Simulation summary

At the DFT (PBE) level, SrMg₂Bi₂ in P3̄m1, no. 164 shows a cell volume V (Z = 1) of 163.4 Å³ and a volume per atom of 32.67 Å³.

At the DFT (r2SCAN) level, BiReO₄ in Cmcm, no. 63 shows a cell volume V of 318.7 Å³ and a number of atoms in the cell of 24.

According to DFT (r2SCAN), Zr₁₂Sn₂TcSiO₃₂ in Fmm2, no. 42 has a cell volume V (Z = 4) of 2137 Å³ and a volume per atom of 11.13 Å³.

According to r²SCAN+rVV10, HfB in Cmcm, no. 63 has a cell volume V (Z = 4) of 102.6 Å³.

At the DFT (r2SCAN) level, GdMnCu4 in Cmmm shows a cell volume V (Z = 2) of 184.6 Å³.

According to hybrid DFT (HSE06), NiPt₂Pd in P4/mmm, no. 123 has a cell volume V (4 atoms) of 57.13 Å³.

At the DFT (r2SCAN) level, Ta₅Pd₃Se in P4/nmm, no. 129 shows a cell volume V (18 atoms) of 314.3 Å³.

According to DFT (PBE), K4Au7Ge2 in R-3m has a cell volume V (hexagonal axes, Z = 3) of 1072 Å³.

At the DFT (r2SCAN) level, Ba2Pt5Ge4 in Cmce shows a cell volume V of 935.9 Å³, a number of formula units Z of 4 and a volume per atom of 21.27 Å³.

According to DFT (r2SCAN), Rb₂PbGeBr₆ in Pc, no. 7 has a cell volume V (Z = 2) of 742.4 Å³ and a volume per atom of 37.12 Å³.

According to DFT (r2SCAN), K₂ReH₉ in P6̄2m, no. 189 has a cell volume V of 432.0 Å³ and a number of formula units Z of 3.

At the DFT (r2SCAN) level, LaZn₄Pd in F4̄3m, no. 216 shows a cell volume V (Z = 4) of 422.0 Å³ and a volume per atom of 17.58 Å³.

According to AM05, CsCl-type InLa has a cell volume V of 60.28 Å³ and a number of formula units Z of 1.

At the DFT (r2SCAN) level, CoMn₄O₈ in C2/m, no. 12 shows a cell volume V (26 atoms) of 281.3 Å³.

At the r²SCAN+rVV10 level, Ga₂SiS₅ in Imm2, no. 44 shows a cell volume V (Z = 2) of 337.4 Å³ and a volume per atom of 21.09 Å³.

At the DFT (PBEsol) level, HfZrSi2O8 in C222 shows a cell volume V of 273.4 Å³ and a number of atoms in the cell of 24.

At the PET-MAD-S 1.6 (machine-learned potential) level, In₃NSb₂ in P3m1, no. 156 shows a cell volume V of 166.7 Å³ and a number of formula units Z of 1.

According to PET-MAD-S 1.6 (machine-learned potential), RbLiS in F4̄3m, no. 216 has a cell volume V of 359.1 Å³, a number of atoms in the cell of 12 and a volume per atom of 29.93 Å³.

At the r²SCAN+rVV10 level, LiPaAt6 in C2 shows a cell volume V (16 atoms) of 690.6 Å³.

At the r²SCAN+rVV10 level, Zr2CoPtCu2Al2 in P-4m2 shows a cell volume V of 119.8 Å³ and a number of formula units Z of 1.

According to DFT (r2SCAN), InAlN₂ in I4̄2d, no. 122 has a cell volume V of 203.5 Å³, a number of atoms in the cell of 16 and a volume per atom of 12.72 Å³.

At the DFT (r2SCAN) level, BaPdSnSe₄ in I4/mcm, no. 140 shows a cell volume V of 823.8 Å³, a number of formula units Z of 4 and a volume per atom of 29.42 Å³.

At the DFT (PBE) level, ScAlN₂ in P3m1, no. 156 shows a cell volume V (12 atoms) of 150.4 Å³.

At the DFT (PBEsol) level, Sr2BiTaO6 in Fm-3m shows a cell volume V (Z = 4) of 612.5 Å³.